First-principles data

CsTaOBr₂Cl₂ in C2 by r2SCAN => E_form -2.02 eV per atom
La2Fe2I in P63/mmc by r2SCAN+rVV10 => reflectivity for light of wavelength 450 nm 44 %, reflectivity for light of wavelength 550 nm 49 %, reflectivity for light of wavelength 633 nm 50 %, reflectivity for light of wavelength 650 nm 50 %